First-principles data

Within HSE06+SOC, Bi$_4$SeS$_5$ in No. 12 is found to have a undoped Seebeck coefficient with scattering by density of states (300 K) of -764 μV/K, a undoped Seebeck coefficient with scattering by density of states (600 K) of -402 μV/K and a undoped Seebeck coefficient with scattering by density of states (900 K) of -274 μV/K. CoGa2Br6Cl2 in C2/m was studied in r2SCAN+U+rVV10, where its formation energy equals -0.94 eV per atom. Within r2SCAN with HSE06 band edges, interstitial Fe in cubic Sc2O3 in Ia-3 (remark: further charges may be stable) is found to have a unpaired electrons (charge +4) of 2, a unpaired electrons (charge +3) of 1, a unpaired electrons (charge +1) of 3 and a unpaired electrons (charge 0) of 2. Nb3BeC in Cmcm was studied in r2SCAN meta-GGA, where its magnetic moment equals 0.00 μB per atom. Ir-193 Moessbauer spectrometry of ZrRhIr in No. 194 was studied in r2SCAN meta-GGA, where its isomer shift against Ir metal (Ir) equals 0.43 mm/s. A neutral Ba-site vacancy ($\mathrm{V_{Ba}}$) in Ba$_7$Ir$_{12}$B$_{12}$ in No. 166 (site 3a at 0 0 0, Ba-rich) was studied in r2SCAN meta-GGA, where its unrelaxed formation energy equals 2.46 eV. Ca$_2$NiIr$_4$P$_3$ in No. 115 was studied in r2SCAN meta-GGA, where its mean Bader basin volume (Ca) equals 12.0 Å³, its mean Bader basin volume (Ni) equals 11.7 Å³, its mean Bader basin volume (Ir) equals 19.9 Å³ and its mean Bader basin volume (P) equals 14.8 Å³. Within r2SCAN meta-GGA, AgAuIn in No. 107 is found to have a volume of 19.3 Å³ per atom.